DFT results

formula; space group; functional; mass density [g/cm³]; nearest-neighbor distance averaged over all atoms [angstrom]; lattice parameter a [angstrom]; unit-cell edge length c [angstrom]; mean separation ⟨d⟩ between silver and its 12 closest neighbors [angstrom]
Mg2RuAg; P4/mmm; r2SCAN; 6.653; 2.763; 4.318; 3.448; 2.860